Within PBEsol, from the optical spectrum, LuNiSn₄ in Cmcm (wavelength: 633, thickness: 10) is found to have a plasma energy of the free electrons of 4.23 eV.

Ag₄BrF₂ in P4/mmm was studied in r2SCAN+rVV10, from the optical spectrum, where its plasma energy of the free electrons equals 3.14 eV.

Within PBEsol, from the optical spectrum, CaMgIn₆ in Fm-3m (wavelength: 532, thickness: 10) is found to have a plasma energy of the free electrons of 7.53 eV.

Mg₃InS₄ in P4/mmm was studied in r2SCAN+rVV10, from the optical spectrum, where its plasma energy of the free electrons equals 3.52 eV.

Li₃MgAu₂In₂ in P-4m2 was studied in r2SCAN, from the optical spectrum, where its plasma energy of the free electrons equals 7.19 eV.

Within r2SCAN, from the optical spectrum, LiMg in Fd-3m is found to have a plasma energy of the free electrons of 5.76 eV.

CaY2Te3 in Immm (wavelength: 633, thickness: 200) was studied in PBEsol, from the optical spectrum, where its plasma energy of the free electrons equals 4.44 eV.

NaAuIn₂ in Cmcm was studied in r2SCAN, from the optical spectrum, where its plasma energy of the free electrons equals 4.90 eV.

Pd3Te2 in Cmcm was studied in r2SCAN, from the optical spectrum, where its plasma energy of the free electrons equals 4.85 eV.

Within PBEsol, from the optical spectrum, BaPt₂Cd₂ in I4/mmm (wavelength: 633, thickness: 10) is found to have a plasma energy of the free electrons of 4.40 eV.

LiMgIn₂ in I4/mmm (wavelength: 250, thickness: 10) was studied in PBEsol, from the optical spectrum, where its plasma energy of the free electrons equals 8.29 eV.

Within PBEsol, from the optical spectrum, ZrTc2 in Fd-3m (wavelength: 633, thickness: 10) is found to have a plasma energy of the free electrons of 5.14 eV.

Within PBEsol, from the optical spectrum, GeP in Fm-3m (wavelength: 800, thickness: 10) is found to have a plasma energy of the free electrons of 10.19 eV.

TaRuSi in Pnma was studied in r2SCAN, from the optical spectrum, where its plasma energy of the free electrons equals 3.19 eV.

Within PBE, from the optical spectrum, RbSrBi₂O₆ in Fm-3m (wavelength: 633, thickness: 10) is found to have a plasma energy of the free electrons of 3.70 eV.

Within r2SCAN, from the optical spectrum, Nb3B5 in P-62m is found to have a plasma energy of the free electrons of 3.54 eV.

Lu₂BiO₂ in I4/mmm was studied in r2SCAN+rVV10, from the optical spectrum, where its plasma energy of the free electrons equals 4.96 eV.

Ca₂MgAl₃ in P6₃/mmc was studied in r2SCAN, from the optical spectrum, where its plasma energy of the free electrons equals 4.77 eV.

Li₂NiGe in F-43m was studied in r2SCAN, from the optical spectrum, where its plasma energy of the free electrons equals 6.83 eV.

Within r2SCAN, from the optical spectrum, Li₃RaHg₂ in P6/mmm is found to have a plasma energy of the free electrons of 4.65 eV.

Pd₂GaSb in Pmn2₁ (wavelength: 633, thickness: 10) was studied in r2SCAN, from the optical spectrum, where its plasma energy of the free electrons equals 4.80 eV.

Li₂Sb in P-62m (wavelength: 555, thickness: 10) was studied in PBEsol, from the optical spectrum, where its plasma energy of the free electrons equals 4.97 eV.

LiIrSb in F-43m (wavelength: 633, thickness: 10) was studied in PBEsol, from the optical spectrum, where its plasma energy of the free electrons equals 6.58 eV.

Within r2SCAN, from the optical spectrum, MnHf₃N₃ in P4/mmm (wavelength: 633, thickness: 10) is found to have a plasma energy of the free electrons of 5.06 eV.

Within r2SCAN, from the optical spectrum, Sr₂Bi₂ICl in P4/nmm is found to have a plasma energy of the free electrons of 5.20 eV.

Within r2SCAN+rVV10, from the optical spectrum, LiInI in P4/nmm is found to have a plasma energy of the free electrons of 4.15 eV.

LiCa₂Al₃ in R-3m was studied in r2SCAN, from the optical spectrum, where its plasma energy of the free electrons equals 4.91 eV.

Within PBEsol, from the optical spectrum, SrCo₂P₂ in I4/mmm (wavelength: 633, thickness: 10) is found to have a plasma energy of the free electrons of 4.18 eV.

Within r2SCAN+rVV10, from the optical spectrum, Hg2O in P-3m1 is found to have a plasma energy of the free electrons of 3.91 eV.

LiBaPo3 in Cmcm was studied in r2SCAN+rVV10, from the optical spectrum, where its plasma energy of the free electrons equals 5.69 eV.

Within PBE, from the optical spectrum, NiGaSi in F-43m (wavelength: 532, thickness: 10) is found to have a plasma energy of the free electrons of 7.41 eV.

CsI₃Br in P-6m2 was studied in r2SCAN+rVV10, from the optical spectrum, where its plasma energy of the free electrons equals 4.63 eV.